{"formula": "1T-TiSeS", "sg": "P3m1, No. 156", "xc": "r2SCAN+rVV10", "density ρ [g/cm3]": 4.25, "ΔE vs. competing phases [meV atom⁻¹]": -4, "cohesion energy [eV atom⁻¹]": 4.98, "total DOS at the Fermi energy [per eV per atom]": 0.11}
{"formula": "NbWO₅", "sg": "Amm2, No. 38", "xc": "a learned potential, which relaxed it where DFT didn't", "relaxed volume (MLIP only) [Å^3/atom]": 13.33, "formation energy (MLIP relaxation, no DFT) [eV atom⁻¹]": -2.420, "energy above hull (E_hull) from relaxation with only a machine learning interatomic potential [meV atom⁻¹]": 85}
{"formula": "FePtF₅", "sg": "P-1, No. 2", "xc": "r2SCAN+U", "volume per atom [Å^3/atom]": 13.8}
{"formula": "Nb₂AuZn₃", "sg": "R-3m, No. 166", "xc": "DFT (r2SCAN)", "density ρ [g/cm3]": 10.32, "cohesion energy [eV atom⁻¹]": 3.64, "total DOS at the Fermi energy [per eV per atom]": 0.406}